Simulation summary

MgIn4Bi (Cmcm) was studied in DFT (r2SCAN), where its interband part of Im ε(ω) at a photon energy of 3 eV equals 7.4 and its interband part of Im ε(ω) at a photon energy of 5 eV equals 1.6.
cubic PtBe$_5$ (#216) was studied in DFT (r2SCAN), where its energy above hull (E$_{hull}$) equals 0.0 meV atom⁻¹, its atomization energy per atom equals 4.60 eV/atom, its density ρ equals 7.53 g/cc and its heat of formation with spin-orbit effects included equals -0.483 eV/atom.
monoclinic Li$_4$NbO$_4$ (#13) was studied in DFT (r2SCAN), where its calculated energy band gap equals 0.00 eV.
orthorhombic Rh$_3$Zn$_2$Al (#65) was studied in DFT (r2SCAN), where its ω$_p$ equals 6.08 eV, its RMS Fermi velocity equals 7.59 ×10⁵ m/s, its product of electrical resistivity ρ and carrier mean free path λ equals 10.4 ×10⁻¹⁶ Ω m², its ħω_p,min equals 5.95 eV, its plasma frequency along the direction where it is highest equals 6.34 eV and its ρλ along the most favorable axis equals 9.77 ×10⁻¹⁶ Ω m².
Within DFT (r2SCAN), tetragonal SrAl$_4$Sb$_2$O$_{12}$ (#87) (T = 600 K) is found to have a 100 × F$_{cubic}$/F$_{harmonic}$ at classical thermal displacements of 16, a 4ph percentage of the scattering rate of heat-carrying modes of 12 and a percentage contribution of tunneling to thermal conductivity of 26.
Within DFT (r2SCAN), hexagonal Zr$_2$GeN (#194) is found to have an E$_{form}$ of -1.28 eV/atom.
Within r²SCAN+U, MnS3O9 (Cc) is found to have an average spin moment per Mn atom including induced moments of 5 Bohr magnetons.
amorphous (HfO$_2$)$_{0.6}$(BaO)$_{0.27}$(ZrO$_2$)$_{0.07}$(SiO$_2$)$_{0.06}$ was studied in DFT (r2SCAN) (remark: a learned potential made the glass), where its static relative permittivity ε$_r$ equals 15.719.
PN2H (P212121) was studied in DFT (r2SCAN) (remark: signs depend on the cell's orientation), where its ionic contribution to the clamped EO tensor element r$_{41}$ equals 1.46 pm/V, its ionic contribution to the clamped EO tensor element r$_{63}$ equals 0.57 pm/V and its ionic contribution to the clamped EO tensor element r$_{52}$ equals 0.51 pm/V.
Within r²SCAN+rVV10, the trigonal BaCa$_2$MgSi$_2$O$_8$(0001) surface (#147) is found to have a surface ionization energy of 5.82 eV.
orthorhombic Ca$_3$Y$_2$LuRh$_6$ (#65) was studied in hybrid DFT (HSE06), where its calculated energy band gap equals 0.00 eV.
VN3S2Cl2 (P-1) was studied in hybrid DFT (HSE06), where its calculated energy band gap equals 1.57 eV.
Within r²SCAN with HSE06 band edges, a Sn$_\text{Mg}$ center in orthorhombic magnesium tin nitride (#33) (host decomposition products as atomic reservoirs) (remark: further charges may be stable) is found to have an energy of formation for net charge +2 with the electron chemical potential at the VBM of -2.28 eV, an energy of formation for net charge +1 with the electron chemical potential at the VBM of -0.13 eV and an energy of formation for net charge 0 with the electron chemical potential at the VBM of 2.11 eV.
tetragonal NbV$_5$Au$_2$ (#115) was studied in DFT (r2SCAN), where its E$_{form}$ equals -0.12 eV/atom.
2H-cuprous ferrite (#194) was studied in DFT (r2SCAN), where its E$_{form}$ equals -1.22 eV/atom. When CuFeO2 (R-3m) is measured, the formation enthalpy is -122.5 kcal/mol, or -1.328 eV/atom (298 K).
BeTe(111)B on BaS$_3$(101) was studied in r²SCAN+rVV10 with HSE06 band edges, where its valence band offset E$_v$(BeTe) − E$_v$(BaS$_3$) equals 1.45 eV and its conduction band offset E$_c$(BeTe) − E$_c$(BaS$_3$) equals 1.38 eV.
trigonal Ag$_2$AuSn (#156) was studied in DFT (r2SCAN), where its density ρ equals 11.28 g/cc, its ⟨d$_{NN}$⟩ equals 2.905 Å, its cell length a equals 3.074 Å, its lattice parameter c equals 9.558 Å and its average of the 12 shortest interatomic distances from the Au site equals 3.014 Å.
Within r²SCAN with spin–orbit coupling, hole carriers in β-disodium disulfide (#194) is found to have a maximum PF/τ at 300 K of 20 ×10¹⁰ W/(m K² s), a maximum PF/τ at 600 K of 46 ×10¹⁰ W/(m K² s) and a maximum PF/τ at 900 K of 62 ×10¹⁰ W/(m K² s).
Within r²SCAN+rVV10, TiH$_2$(112) on a LiTaO$_3$(11$\bar{2}$0) substrate (remark: this method failed a lab check: work of separation) is found to have a work of separation W$_{sep}$ of 2.10 J/m^2.
Within DFT (r2SCAN), monoclinic Co$_2$VSe$_4$ (#8) is found to have a net spin moment of 0.43 μ_B/atom.
SiP2O7 (P63/m) was studied in r²SCAN+rVV10, where its net spin moment equals 0.00 μ_B/atom.
Within DFT (r2SCAN), NaSr2YF8 (I-4m2) is found to have an atomic volume of 14.7 Å³/atom.
Within PET-OMat-S (machine-learned potential), Bi substituting for Sb (8-fold site) in RbSb (P21/c) (1 in 16) is found to have an energy of substitution of 0.22 eV.
MnO2 (I4/m) was studied in spin-polarised G0W0@HSE06 (with PBEsol+U's spin-orbit coupling added), where its conduction-band-edge exchange splitting ΔE$_{ex}$ (G₀W₀/HSE06 + SOC) equals 0.00 eV, its G0W0(HSE06) quasiparticle gap including SOC equals 3.22 eV and its offset of the lowest unoccupied d level above the conduction band edge from HSE06-based G₀W₀ including spin-orbit coupling equals 0.00 eV.
PdIn3 (Pnma) was studied in DFT (r2SCAN), where its density ρ equals 8.67 g/cc, its atomization energy per atom equals 3.16 eV/atom and its N(E$_F$) equals 0.30 per eV per atom.
Within r²SCAN+rVV10, F-43m GaAs(110) on P-4m2 InGaP2(100) [zincblende (110)], fit 3 (remark: this method missed its lab check) is found to have a valence band offset E$_v$(GaAs) − E$_v$(InGaP$_2$) of 0.30 eV and a conduction band offset E$_c$(GaAs) − E$_c$(InGaP$_2$) of -0.16 eV. In experiments on the interface of Ga0.5In0.5P with GaAs, the valence band offset is 262 meV, or 0.262 eV (GaAs's edge is the higher, film, lattice-matched, from band gap difference of 483 meV minus measured conduction band offset, infrared intersubband absorption). In experiments on the interface of GaAs with Ga0.5In0.5P, the conduction band offset is 0.03 eV (in size).
rhombohedral Sr$_6$InCr(BO$_3$)$_6$ (#148) (T = 600 K) was studied in r²SCAN+U, where its median free path ℓ of the phonons that carry heat equals 11 nm, its median group velocity v$_g$ of the heat carriers equals 3.1 km/s and its median lifetime of heat-carrying phonons equals 3.0 ps.
rhombohedral Sr$_2$Pd$_3$O$_8$ (#166) was studied in hybrid DFT (HSE06), where its calculated energy band gap equals 2.41 eV.
Within DFT (r2SCAN), orthorhombic La$_4$Rh$_3$Ge (#25) is found to have an atomic volume of 24.5 Å³/atom.
amorphous C$_{38}$H$_{24}$B$_{20}$N$_{18}$ (mass density 3.118 g cm⁻³) was studied in r²SCAN+rVV10 (remark: a learned potential made the glass; the glass is under strong stress), where its Cahill-Watson-Pohl minimum thermal conductivity at T = 300 K equals 2.0 W m⁻¹ K⁻¹, its Cahill–Pohl κ$_{min}$(T → ∞) equals 6.2 W m⁻¹ K⁻¹, its longitudinal elastic wave speed equals 15.3 km/s and its transverse elastic wave velocity equals 8.86 km/s.
rhombohedral Mn$_2$Co$_4$GaSn (#166) was studied in DFT (r2SCAN), where its atomic volume equals 12.3 Å³/atom.
I-42d SiO2(101) on Fd-3m Si(111) was studied in r²SCAN+rVV10, where its shortest film–substrate distance equals 1.64 Å.